{"formula": "a-AlO (atomic ratio Al:O = 40:60)", "case": "Cᵢ center, averaged over sites, EF = E_VBM, μC = E(graphite) per atom", "xc": "r2SCAN", "remark": "the same calculation in HSE06 failed its lab check; a learned potential made the glass", "formation energy (charge -3) [eV]": 14.71}
{"formula": "a-LaO (atomic ratio La:O = 40:60)", "case": "Cl_{O} center, site-averaged, EF at the VBM, chemical potentials referenced to molecular Cl₂ and O₂", "xc": "r2SCAN", "remark": "the same calculation in HSE06 failed its lab check; a learned potential made the glass", "formation energy (charge +1) [eV]": -0.80, "formation energy (charge 0) [eV]": 2.53, "formation energy (charge -1) [eV]": 6.13}
{"formula": "a-SnO (atomic ratio Sn:O = 33.3:66.7)", "case": "Cu_{Sn} center, mean over sites, Fermi level at the valence band's top, against fcc Cu and grey Sn", "xc": "r2SCAN", "remark": "the same calculation in HSE06 failed its lab check; a learned potential made the glass", "formation energy (charge 0) [eV]": 5.04, "formation energy (charge -1) [eV]": 5.57, "formation energy (charge -2) [eV]": 6.86, "formation energy (charge -3) [eV]": 9.63}